| Compound | Space group | System | Method | Surface energy [J/m²] |
|---|---|---|---|---|
| (02-21)-oriented rhombohedral Hf6C3N4 surface | R3, #146 | - | r2SCAN | 1.77 |
| (110)-oriented tetragonal Ta2TiO6 surface | P42/mnm, #136 | - | r2SCAN | 0.84 |
| (100)-oriented tetragonal Y3SiH4 surface | P4/mmm, #123 | - | r2SCAN | 1.22 |
| (101)-oriented tetragonal InZr6Sc surface | P4/mmm, #123 | terminated by a half layer of ZrIn, with 2 Zr beneath | r2SCAN | 1.79 |
| Zr5Ni4Al | P4/m | (201) surface, ending in 2 Ni over Zr | r2SCAN | 1.84 |
| (001)-oriented orthorhombic TiCs2TeS2 surface | Cmcm, #63 | - | r2SCAN | 0.19 |
| (10-1)-oriented monoclinic Ti2PbO6 surface | C2/m, #12 | O-terminated, with O and Ti beneath | r2SCAN | 0.84 |
| (221)-oriented tetragonal PtNi2Mn surface | P4/mmm, #123 | - | r2SCAN | 2.17 |
| (001)-oriented orthorhombic ZnGeAsP surface | I212121, #24 | - | r2SCAN | 0.83 |
| (101)-oriented tetragonal Au2Gd5Sb surface | I4/mcm, #140 | terminated by a half layer of Gd, with Gd and Au beneath | r2SCAN | 1.06 |
| (10-12)-oriented trigonal Be3Ni2Co surface | P-3m1, #164 | no spin | r2SCAN | 2.93 |
| (103)-oriented tetragonal BiCe2O6 surface | I4/mmm, #139 | - | r2SCAN+rVV10 | 0.95 |